Simulation summary

a-Ho0.8Zr0.2O1.37N0.15 on a GaN substrate
functional: r2SCAN with hybrid band edges
remark: a learned potential made the glass; 4f levels left out
hole barrier: 0.197 eV

InLa24O48Ti7 (P1, no. 1)
functional: DFT-HSE06
remark: the magnetic order is undecided
largest atomic moment: 0.59 μB
magnetisation: 0.01 T
lead of parallel spins over the best other order: -36 meV per magnetic atom

Hg2S2SeZn (I4mm, no. 107)
functional: DFT-PBEsol
remark: doubtful: two programs disagree under PBEsol
extinction coefficient at 589 nm: 0.882

BiCuZrS4 (Imma), at 300 K
functional: DFT-r2SCAN
frequency below which heat is carried (50%): 29 cm-1
frequency below which heat is carried (90%): 86 cm-1

P4/nmm WO3(001) on F-43m AlP(100)
functional: r2SCAN+rVV10
shortest distance across: 1.85 Å

InLaNi4 (F-43m, no. 216)
functional: DFT-r2SCAN
calculated band gap: 0.0 eV

Ga4Pd3PtSr2 (P-4m2, no. 115)
functional: DFT-r2SCAN
states at Fermi level with spin-orbit coupling: 0.50 per eV per atom

Fr2Te (Pnma, no. 62)
functional: DFT-HSE06
calculated band gap: 2.1 eV

C3P2Ta5 (R-3m, no. 166), -3% uniaxial strain along [0001]
functional: DFT-r2SCAN
mean transverse strain: 1.081 %

Ge2LaNi2Sc (P-3m1, no. 164)
functional: DFT-r2SCAN
electrons per atom (filled shells, Ni 3d): 8.9
band centre from the Fermi level (filled shells, Ni 3d): -1.86 eV
electrons per atom (filled shells, Ge 4s): 1.4
band centre from the Fermi level (filled shells, Ge 4s): -8.85 eV
electrons per atom (filled shells, Ge 4p): 3.2
band centre from the Fermi level (filled shells, Ge 4p): -2.74 eV

trizinc diborate (P-1, no. 2), p-type carriers
functional: HSE06+SOC
Seebeck coefficient at 300 K (doping 1e+18 per cm³): 693 μV/K
Seebeck coefficient at 300 K (doping 1e+19 per cm³): 495 μV/K
Seebeck coefficient at 300 K (doping 1e+20 per cm³): 297 μV/K
Seebeck coefficient at 300 K (doping 1e+21 per cm³): 101 μV/K

MoO6ScSr2 (P21/c, no. 14)
functional: DFT-r2SCAN
density: 5.32 g/cm³
energy above competing phases: -19 meV/atom
cohesive energy: 6.13 eV/atom